Calculated properties

According to r2SCAN + SOC, p-type carriers in MgAs2O6 (space group No. 162) has a (PF/τ)_max (300 K) of 32 ×10¹⁰ W/(m K² s), a (PF/τ)_max (600 K) of 43 ×10¹⁰ W/(m K² s) and a (PF/τ)_max (900 K) of 47 ×10¹⁰ W/(m K² s).
According to r2SCAN meta-GGA, Sc4Pt7Si2 (space group No. 55) has an electric field gradient Vzz at Si of -1.03 ×10²¹ V/m² and a Si quadrupolar asymmetry parameter ηQ of 0.90.
According to DFT (PBEsol), Mn3Fe3PtCo (space group No. 99) ((001) plane strained biaxially by +1.5%) (remark: doubtful) has an a-axis lattice constant of 3.587 Å, a cell parameter along the c axis of 6.998 Å, a density of 10.81 g/cm^3, a mean NN distance of 2.447 Å, a shortest Fe–X distance (X in the first shell) of 2.442 Å and a longest Fe bond length in the first coordination shell of 2.590 Å.
At the HSE06 hybrid DFT level, Nb5Pb3 (space group No. 65) shows a frequency of the lowest Γ-point optical mode (negative values denote imaginary frequencies) of 69.25 cm-1.
According to r2SCAN+rVV10, SiSeS (space group No. 46) has an energy spacing of the two uppermost valence bands of 0.73 eV.
At the r2SCAN meta-GGA level, WNi3Rh (space group No. 11) shows a second-order elastic constant C46 of 14.3 GPa.
According to r2SCAN+rVV10, GeSbTe3 (space group No. 148) (temp. 300 K) has a κph of 1.7 W/m-K, an isotopically pure κph of 1.8 W/m-K, a lattice thermal conductivity including grain-boundary scattering (100 nm grains) of 1.2 W/m-K, a lattice thermal diffusivity (D_lat) of 1.4 mm²/s, a CV of 1.23 MJ/(m³ K) and a heat-capacity-weighted anharmonic phonon linewidth as a percentage of frequency of 2.0.
According to r2SCAN meta-GGA, LiCa2AtO6 (space group No. 148) has an E above hull of 39 meV per atom, a density of 5.19 g/cm^3 and a ΔEf with SOC of -1.738 eV per atom.
According to r2SCAN meta-GGA, ScTaAl2 (space group No. 47) has a largest spin magnetic moment in an atom-centered sphere of 0.27 μ_B.
At the r2SCAN meta-GGA level, cubic ZnO2 (temp. 600 K) shows a κph of 6.0 W/m-K, an isotopically pure κph of 6.0 W/m-K, a lattice thermal conductivity including grain-boundary scattering (100 nm grains) of 4.4 W/m-K, a lattice thermal diffusivity (D_lat) of 1.5 mm²/s, a CV of 3.98 MJ/(m³ K) and a heat-capacity-weighted anharmonic phonon linewidth as a percentage of frequency of 6.8.
According to r2SCAN meta-GGA, BaPd2InSb (space group P4/nmm) has a reflectivity (450 nm) of 34 %, a reflectivity (550 nm) of 50 %, a reflectivity (633 nm) of 63 % and a reflectivity (650 nm) of 64 %.
At the r2SCAN meta-GGA level, YZnAlGe2 (space group No. 156) shows a bulk modulus B0 of 79 GPa.